HfNbC2 [R-3m, rhombohedral], wavelength: 633, thickness: 10 by r²SCAN → least plasma energy over polarisations 5.78 eV, ratio of the second-greatest to the greatest of the three principal plasma energies 0.97, reflectance at 633 nm 28 %, plasmonic quality −ε1/ε2 at 633 nm 0.00, lightness L* 61, redness a* 3
Zn2MoO4(TeO3) [P21, monoclinic], H interstitial by r2SCAN with HSE06 band edges → zero phonon line (hole capture at charge 0) 3.47 eV, relaxation energy (hole capture at charge 0) 0.92 eV, mean phonon energy (hole capture at charge 0) 78 meV, lower bound on the Huang Rhys factor (hole capture at charge 0) 11.7, classical barrier to nonradiative capture (hole capture at charge 0) 1.78 eV, emission peak if radiative (hole capture at charge 0) 2.55 eV
NbIr [Pmma] by r²SCAN → unscreened plasma energy of free electrons 5.63 eV, least unscreened plasma energy over polarisations 4.68 eV, lowest plasmon 13.31 eV, sunlight absorbed by an opaque piece 36 %, daylight through a 10 nm film 17 %, width of hyperbolic range 0.00 eV
InTe2Se [P21/m, monoclinic] by r2SCAN + spin-orbit coupling (remark: The undoped crystal's own electrons and holes change the coefficient by 10 μV/K or more up to 10²¹ per cm³ at 300 K, up to 10²¹ at 600 K and up to 10²¹ at 900 K, and the second set's often at heavier doping and lower temperature too. Those values, of which some even have their sign reversed, hang on the overlap, and on giving electrons and holes the same relaxation time. r2SCAN can close a real gap) → undoped Seebeck coefficient (300 K) 0 μV/K, undoped Seebeck coefficient (600 K) 0 μV/K
CaMg2Sb2 [P-3m1, trigonal] by r2SCAN + spin-orbit coupling (remark: The undoped crystal's own electrons and holes change the coefficient by 10 μV/K or more up to 10¹⁸ per cm³ at 900 K, and the second set's often at heavier doping and lower temperature too. Those values hang on the gap, and on giving electrons and holes the same relaxation time. r2SCAN usually makes a gap too narrow. HSE06 gives these bands a gap of 1.14 eV) → undoped Seebeck coefficient (a, 600 K) -471 μV/K, undoped Seebeck coefficient (a, 900 K) -347 μV/K, undoped Seebeck coefficient (c, 600 K) 655 μV/K, undoped Seebeck coefficient (c, 900 K) 430 μV/K
ordered Hf1.5Ti0.5Rh [P4mm, tetragonal] by r²SCAN → absorption of a small sphere in water (400 to 700 nm) 13 μm²/μm³, absorption of a small sphere in water (700 to 1350 nm) 5.1 μm²/μm³
TiRhCu2 [P4/mmm, tetragonal] by PBEsol → phonon-limited resistivity at 300 K 37.6 μΩ cm
Er2Pd3In [P-3m1], (11-20) surface by the study of a molecule's splitting in DFT (RPBE, on a path from the gas that only a learned potential relaxed) (remark: on (11−20)) → barrier to splitting gaseous O2 in RPBE 0.00 eV